When UMnSbN (P4/nmm) is calculated with DFT (r2SCAN), the unit cell volume (Z = 2) is 156.5 Å³.
We ran MACE-MPA-0+D3(BJ) (machine-learned potential) on InLiP2O6 (C2) and found that its unit cell volume (20 atoms) is 247.7 Å³.